r2SCAN predicts that Mg3Ga2Te4O18 in P321, #150 has a mean atomic volume of 10.9 Å³ per atom.

r2SCAN predicts that ScCrAl5 in P4/mmm, #123 has a mean atomic volume of 17.4 Å³ per atom.